rhombohedral Cd2CrGa3O8 [R-3m, #166] by r2SCAN+U -> hole effective mass in the ab plane 15 m₀
Pb4Zn2Si3O11(SO4) [P21] by r²SCAN -> second-order elastic constant C44 20.6 GPa, second-order elastic constant C55 31.2 GPa, second-order elastic constant C66 30.6 GPa, second-order elastic constant C15 5.4 GPa, second-order elastic constant C25 -1.6 GPa, second-order elastic constant C35 -3.5 GPa
MgCoGe [P4/nmm], (100) surface, ending in MgCoGe over MgCoGe by r²SCAN -> displacement of surface magnesium atoms away from the middle of the slab 0.10 Å, displacement of surface cobalt atoms away from the middle of the slab -0.10 Å, displacement of surface germanium atoms away from the middle of the slab 0.16 Å
CdZn3Se4 [P-43m], (211) surface by r²SCAN -> specific surface energy 0.58 J m-2